Calculated properties

## Sc4RuIr3 (I4/mmm)
r²SCAN results
interband part of Im ε(ω) at a photon energy of 0.5 eV: 41
interband part of Im ε(ω) at a photon energy of 0.75 eV: 34
interband part of Im ε(ω) at a photon energy of 1 eV: 47
interband part of Im ε(ω) at a photon energy of 1.25 eV: 35
interband part of Im ε(ω) at a photon energy of 1.5 eV: 27
interband part of Im ε(ω) at a photon energy of 2 eV: 12

## ZnSb2O6 (P42/mnm), Al on Zn's site, in the growth that favours it most
r2SCAN with HSE06 band edges results
remark: further charges may be stable
E_f(q = +1, EF = E_VBM): -2.67 eV